{"formula": "HfTi2", "sg": "P6/mmm", "xc": "r2SCAN", "energy above hull [meV/atom]": 0.0, "cohesive energy [eV/atom]": 5.26, "states at Fermi level [per eV per atom]": 0.57, "unenhanced Sommerfeld coefficient [mJ/(mol K²)]": 4.05, "density [g/cm³]": 7.93, "formation energy with spin-orbit coupling [eV/atom]": -0.021}
{"formula": "Mg₂VGa₃", "sg": "No. 63", "xc": "r2SCAN", "energy above hull [meV/atom]": 9, "cohesive energy [eV/atom]": 2.99, "states at Fermi level [per eV per atom]": 0.38, "unenhanced Sommerfeld coefficient [mJ/(mol K²)]": 5.40, "density [g/cm³]": 4.91}
{"formula": "Cr₃Rh₄", "sg": "No. 12", "xc": "r2SCAN", "energy above hull [meV/atom]": 88, "cohesive energy [eV/atom]": 4.67, "states at Fermi level [per eV per atom]": 0.87, "unenhanced Sommerfeld coefficient [mJ/(mol K²)]": 14.28, "density [g/cm³]": 9.87}
{"formula": "ZnIn₂", "sg": "No. 225", "xc": "r2SCAN", "energy above hull [meV/atom]": 0.0, "cohesive energy [eV/atom]": 2.10, "states at Fermi level [per eV per atom]": 0.35, "unenhanced Sommerfeld coefficient [mJ/(mol K²)]": 2.46, "density [g/cm³]": 7.00}
{"formula": "Sc₂MgSn₃", "sg": "No. 15", "xc": "r2SCAN", "energy above hull [meV/atom]": 58, "cohesive energy [eV/atom]": 3.73, "states at Fermi level [per eV per atom]": 0.44, "unenhanced Sommerfeld coefficient [mJ/(mol K²)]": 6.18, "density [g/cm³]": 5.68, "formation energy with spin-orbit coupling [eV/atom]": -0.473}
{"formula": "Ba3Pt2Zn4", "sg": "C2/m", "xc": "r2SCAN", "energy above hull [meV/atom]": 37, "cohesive energy [eV/atom]": 3.14, "states at Fermi level [per eV per atom]": 0.67, "unenhanced Sommerfeld coefficient [mJ/(mol K²)]": 14.31, "density [g/cm³]": 7.33, "formation energy with spin-orbit coupling [eV/atom]": -0.522}
{"formula": "Ca₂Ru₂Ge₂C", "sg": "No. 12", "xc": "r2SCAN", "energy above hull [meV/atom]": 0.0, "cohesive energy [eV/atom]": 5.16, "states at Fermi level [per eV per atom]": 0.34, "unenhanced Sommerfeld coefficient [mJ/(mol K²)]": 5.67, "density [g/cm³]": 5.76}
{"formula": "Sr₃Cu₄Zn₄", "sg": "No. 71", "xc": "r2SCAN", "energy above hull [meV/atom]": 44, "cohesive energy [eV/atom]": 2.58, "states at Fermi level [per eV per atom]": 0.52, "unenhanced Sommerfeld coefficient [mJ/(mol K²)]": 13.4, "density [g/cm³]": 5.51}
{"formula": "Ba₃Cu₂", "sg": "No. 127", "xc": "r2SCAN", "energy above hull [meV/atom]": 82, "cohesive energy [eV/atom]": 2.73, "states at Fermi level [per eV per atom]": 0.57, "unenhanced Sommerfeld coefficient [mJ/(mol K²)]": 6.75, "density [g/cm³]": 4.90}
{"formula": "MgRuZn₂", "sg": "No. 123", "xc": "r2SCAN", "energy above hull [meV/atom]": 82, "cohesive energy [eV/atom]": 2.86, "states at Fermi level [per eV per atom]": 0.42, "unenhanced Sommerfeld coefficient [mJ/(mol K²)]": 4.00, "density [g/cm³]": 7.42}
{"formula": "AgZn5Ga2", "sg": "I4/mmm", "xc": "r2SCAN", "energy above hull [meV/atom]": 99, "cohesive energy [eV/atom]": 1.91, "states at Fermi level [per eV per atom]": 0.28, "unenhanced Sommerfeld coefficient [mJ/(mol K²)]": 5.28, "density [g/cm³]": 7.55}
{"formula": "Ca₃La₃Pt₄", "sg": "No. 38", "xc": "r2SCAN", "energy above hull [meV/atom]": 34, "cohesive energy [eV/atom]": 5.07, "states at Fermi level [per eV per atom]": 0.73, "unenhanced Sommerfeld coefficient [mJ/(mol K²)]": 17.2, "density [g/cm³]": 8.35, "formation energy with spin-orbit coupling [eV/atom]": -0.959}